Calculated properties

* Y4ZrIr5 in No. 123: r2SCAN states at the Fermi level 0.37 per eV per atom
* Ni9Pt2Sb in No. 123: r2SCAN states at Fermi level with spin-orbit coupling 1.14 per eV per atom
* ordered Cs0.25K0.75Au in No. 166: r2SCAN + SOC valence spin splitting 0.00 meV, valence spin splitting coefficient α 0.00 eV Å, conduction spin splitting 0.00 meV, conduction spin splitting coefficient α 0.00 eV Å
* Ni15Zn4Ge in No. 123: r2SCAN volume 11.0 Å³/atom
* Zn7S3Se4 in No. 44, -0.5% biaxial strain in the (001) plane: MACE-MPA-0+D3(BJ) (machine-learned potential) energy relative to the unstrained cell 0.236 meV/atom, mean in-plane stress, positive in tension -0.359 GPa
* MgPbZnSe3 in P3m1: MACE-MPA-0 (machine-learned potential) (remark: doubtful: the cell is unstable against strain in DFT) elastic constant C11 54.19 GPa, elastic constant C12 33.44 GPa, elastic constant C13 22.96 GPa, elastic constant C33 72.77 GPa, elastic constant C44 -10.88 GPa
* W2MoC2Si in No. 38: HSEsol+SOC calculated band gap 0.00 eV
* Ca2AuZn3Ge4 in P-4m2: r2SCAN resistivity times mean free path along worst axis 55.0 ×10⁻¹⁶ Ω m²
* Ti4Fe3Rh4Sn4 in No. 215: r2SCAN density 8.66 g/cm³, energy above competing phases 35 meV/atom, cohesive energy 5.03 eV/atom, states at Fermi level 0.47 per eV per atom
* PdVF6 in No. 2, at 600 K: r2SCAN+U frequency below which heat is carried in 100 nm grains (50%) 55 cm-1, frequency below which heat is carried in 100 nm grains (90%) 162 cm-1
* Li2Cd(CO3)2 in No. 148: r2SCAN+rVV10 shifted to the HSE06 gap onset of direct absorption at 1 per μm 6.22 eV, calculated onset above band gap 1.01 eV, onset of direct absorption at 10 per μm 6.79 eV, direct absorption at 589 nm 0.00 per μm, efficiency of an ideal solar cell 0.5 μm thick by direct absorption 0.0 %
* C12H10Cl3NO3S in No. 11: r2SCAN+rVV10 energy above hull 254 meV/atom, cohesive energy 4.82 eV/atom, density 1.72 g/cm³
* ZrAuIn in No. 216, (311) face, outermost layer In, subsurface Zr, from the bulk band edges: r2SCAN surface electron affinity 3.81 eV
* Zr3AsP2 in No. 194: r2SCAN interband ε2 (3 eV) 10, interband ε2 (5 eV) 9.9
* CsCo3O6 in No. 12: r2SCAN shear modulus 31 GPa, Young's modulus 82 GPa
* Tl3NbSe4 in No. 217, (111) face, outermost layer Se, subsurface Se, from the bulk band edges: HSE06 surface electron affinity 3.68 eV